DFT results

At the GGA-PBEsol level, trigonal SrMg2Sb2 (strontium magnesium antimonide) (P-3m1) (ε_biax = -1% in the (0001) plane) shows a lowest optical phonon at the zone centre (negative if imaginary) of 75.42 cm⁻¹, a mean lattice thermal conductivity at 300 K of 6.602 W/(m K), a lattice thermal conductivity across the c axis at 300 K of 6.568 W/(m K), a lattice thermal conductivity along the c axis at 300 K of 6.671 W/(m K) and a mean lattice thermal conductivity at 300 K with a single isotope of each element of 6.704 W/(m K).
At the GGA-PBEsol level, antiperovskite Sr3NSb (Pm-3m) (at 1 GPa) shows a lowest optical phonon at the zone centre (negative if imaginary) of 77.15 cm⁻¹, a mean lattice thermal conductivity at 300 K of 2.627 W/(m K) and a mean lattice thermal conductivity at 300 K with a single isotope of each element of 2.635 W/(m K).